formula & symmetry & functional & remark & DOS near EF (about ±0.2 eV) [states/eV per atom] \\
\hline
Sr2Pt3LiSn4 & P-4m2 & DFT (PBEsol) & doubtful & 0.459 \\